First-principles data

compound	space group	method	result
La2MnO4	I4/mmm	HSE	volume of the conventional unit cell (Z = 2) 201.5 Å³
NaNbO3	No. 99	SCAN+rVV10	volume of the conventional unit cell (5 atoms) 61.67 Å³; volume per atom 12.33 Å³